Calculated properties

[r²SCAN] α-BiB₃O₆: unit cell volume (Z = 2) = 227.4 Å³, volume per atom = 11.37 Å³
[r²SCAN] Lu₂In₂GaN₅ (R3̄m, rhombohedral): unit cell volume (hexagonal axes) = 368.0 Å³, number of atoms in the cell = 30